* CoGaV3Se8 [R3m]: r2SCAN meta-GGA elastic constant (C11) 126 GPa, elastic constant (C12) 36.0 GPa, elastic constant (C13) 25.9 GPa, elastic constant (C33) 119 GPa, elastic constant (C44) 29.7 GPa, elastic constant (C14) 8.3 GPa
* Nb3WSe2S6 [Imm2]: r2SCAN+rVV10 elastic constant (C11) 194 GPa, elastic constant (C12) 9.9 GPa, elastic constant (C13) 57.9 GPa, elastic constant (C22) 44.0 GPa, elastic constant (C23) 10.9 GPa, elastic constant (C33) 195 GPa
* Sr2In [I4/mmm]: r2SCAN meta-GGA elastic constant (C11) 37.9 GPa, elastic constant (C12) 12.3 GPa, elastic constant (C13) 14.1 GPa, elastic constant (C33) 27.0 GPa, elastic constant (C44) 16.0 GPa, elastic constant (C66) 18.6 GPa
* La8Sn5Bi [I-4]: r2SCAN meta-GGA elastic constant (C11) 94.3 GPa, elastic constant (C12) 27.3 GPa, elastic constant (C13) 26.8 GPa, elastic constant (C33) 94.6 GPa, elastic constant (C44) 22.8 GPa, elastic constant (C66) 23.1 GPa
* ordered VMnFeGe0.5Si0.5 [P-4m2]: r2SCAN meta-GGA elastic constant (C11) 479 GPa, elastic constant (C12) 160 GPa, elastic constant (C13) 162 GPa, elastic constant (C33) 477 GPa, elastic constant (C44) 160 GPa, elastic constant (C66) 159 GPa
* Sr4CaMg3 [Pmmm]: r2SCAN meta-GGA elastic constant (C11) 23.3 GPa, elastic constant (C12) 13.9 GPa, elastic constant (C13) 17.3 GPa, elastic constant (C22) 35.6 GPa, elastic constant (C23) 2.7 GPa, elastic constant (C33) 34.9 GPa
* Y2Co2In [Cmmm]: r2SCAN meta-GGA elastic constant (C44) 44.9 GPa, elastic constant (C55) 50.7 GPa, elastic constant (C66) 52.1 GPa
* orthorhombic CaTiO3 [Pnma]: r2SCAN meta-GGA elastic constant (C11) 329 GPa, elastic constant (C12) 113 GPa, elastic constant (C13) 132 GPa, elastic constant (C22) 349 GPa, elastic constant (C23) 114 GPa, elastic constant (C33) 323 GPa
* BiGaO3 [Pcca]: r2SCAN meta-GGA elastic constant (C44) 51.0 GPa, elastic constant (C55) 30.6 GPa, elastic constant (C66) 59.3 GPa
* Ag2RuO4 [C2/m]: r2SCAN meta-GGA elastic constant (C46) -6.0 GPa
* Tm3Cu4Si4 [Immm]: r2SCAN meta-GGA elastic constant (C44) 83.5 GPa, elastic constant (C55) 85.1 GPa, elastic constant (C66) 106 GPa
* La2MgSnO6 [P21/c]: r2SCAN meta-GGA elastic constant (C11) 270 GPa, elastic constant (C12) 102 GPa, elastic constant (C13) 108 GPa, elastic constant (C22) 219 GPa, elastic constant (C23) 94.4 GPa, elastic constant (C33) 238 GPa
* NiV2Se4S2 [C2/m]: r2SCAN+rVV10 elastic constant (C11) 47.3 GPa, elastic constant (C12) 12.3 GPa, elastic constant (C13) 23.0 GPa, elastic constant (C22) 140 GPa, elastic constant (C23) 31.6 GPa, elastic constant (C33) 152 GPa
* K2YInCl6 [R3]: r2SCAN+rVV10 elastic constant (C11) 30.8 GPa, elastic constant (C12) 22.5 GPa, elastic constant (C13) 15.2 GPa, elastic constant (C33) 14.1 GPa, elastic constant (C44) 5.9 GPa, elastic constant (C14) -1.7 GPa
* La6AuSn2 [P-62m]: r2SCAN meta-GGA elastic constant (C11) 65.3 GPa, elastic constant (C12) 33.4 GPa, elastic constant (C13) 40.1 GPa, elastic constant (C33) 62.6 GPa, elastic constant (C44) 23.4 GPa
* Mg3Si2 [C2/c]: r2SCAN meta-GGA elastic constant (C46) -0.5 GPa
* MnSnF4 [P-1]: r2SCAN+U elastic constant (C11) 54.7 GPa, elastic constant (C12) 11.7 GPa, elastic constant (C13) 16.6 GPa, elastic constant (C22) 53.9 GPa, elastic constant (C23) 11.5 GPa, elastic constant (C33) 66.5 GPa
* AgRhTeO6 [P-31c]: r2SCAN meta-GGA elastic constant (C11) 240 GPa, elastic constant (C12) 126 GPa, elastic constant (C13) 45.7 GPa, elastic constant (C33) 84.2 GPa, elastic constant (C44) 7.0 GPa, elastic constant (C15) -10.3 GPa
* Mg3Zn2Ga [P4/mmm]: r2SCAN meta-GGA elastic constant (C11) 72.7 GPa, elastic constant (C12) 44.7 GPa, elastic constant (C13) 51.1 GPa, elastic constant (C33) 65.7 GPa, elastic constant (C44) 34.6 GPa, elastic constant (C66) 41.2 GPa
* BaGaAsO [P6_3mc]: r2SCAN meta-GGA elastic constant (C11) 108 GPa, elastic constant (C12) 45.6 GPa, elastic constant (C13) 34.1 GPa, elastic constant (C33) 88.4 GPa, elastic constant (C44) 31.7 GPa
* C6H11ClNO2Rh [P-1]: r2SCAN+rVV10 elastic constant (C45) 1.3 GPa, elastic constant (C46) 0.9 GPa, elastic constant (C56) 0.2 GPa
* MnGe2O6 [C2/c]: r2SCAN+U elastic constant (C44) 56.1 GPa, elastic constant (C55) 74.1 GPa, elastic constant (C66) 78.0 GPa, elastic constant (C15) 7.1 GPa, elastic constant (C25) -17.1 GPa, elastic constant (C35) 3.9 GPa
* VMnP2 [Pmc2_1]: r2SCAN meta-GGA elastic constant (C44) 127 GPa, elastic constant (C55) 132 GPa, elastic constant (C66) 77.9 GPa
* BaCuZn2 [Cmcm]: r2SCAN meta-GGA elastic constant (C11) 80.2 GPa, elastic constant (C12) 29.7 GPa, elastic constant (C13) 43.7 GPa, elastic constant (C22) 72.0 GPa, elastic constant (C23) 20.6 GPa, elastic constant (C33) 80.1 GPa